Calculated properties

| Compound | Symmetry | Method | Result |
|---|---|---|---|
| Ba6Ca7 | R-3m, No. 166 | r2SCAN | unit cell volume (hexagonal axes) 2176 Å³; number of atoms in the cell 39; volume per atom 55.79 Å³ |
| AlAsGa2InP3 | Pm, No. 6 | PBEsol+D3 | unit-cell volume 175.4 Å³; number of formula units Z 1 |
| Bi2O12Sr2Ti3Zn | P4_2cm, No. 101 | r2SCAN | unit cell volume (40 atoms) 532.4 Å³ |
| CuGa2Ir4Mn | P4/mmm, No. 123 | r2SCAN | unit cell volume 108.3 Å³; number of atoms in the cell 8 |
| ordered Ba0.5Sr0.5Zr0.0625Ti0.9375O3 | I4mm, No. 107 | r2SCANh | unit cell volume (160 atoms) 1994 Å³; volume per atom 12.46 Å³ |
| CrFe2Pt9 | P4/mmm, No. 123 | PBEsol | cell volume (Z = 1) 172.7 Å³ |
| α-MoSi2 | I4/mmm | BEEF-vdW | volume of the conventional unit cell 81.12 Å³; number of atoms in the cell 6 |
| AlN4Sc3 | I4/mmm, No. 139 | PBEsol | unit-cell volume 169.3 Å³; number of formula units Z 2 |
| BiTeY2 | P4/mmm, No. 123 | PBEsol | cell volume V 116.9 Å³; number of atoms in the cell 4 |
| GeSiTi | Fdd2, No. 43 | LDA | unit cell volume 343.8 Å³; number of formula units Z 8 |
| CSi3 | P-4m2, No. 115 | PBE | volume of the conventional unit cell 59.49 Å³; number of formula units Z 1 |
| MnP-type tungsten phosphide | Pnma, No. 62 | MACE-MPA-0 (machine-learned potential) | unit-cell volume (8 atoms) 116.9 Å³; volume per atom 14.61 Å³ |